First-principles data

At the r2SCAN+rVV10 level, RbHgNpTe3 (Cmcm) shows a principal EFG component Vzz at the Rb site of 0.39 ×10²¹ V/m², an electric field gradient asymmetry η at the rubidium nucleus of 0.78, an unsigned quadrupole coupling constant (QCC) of Rb of 1.26 MHz and a highest NQR transition frequency for Rb of 0.693 MHz.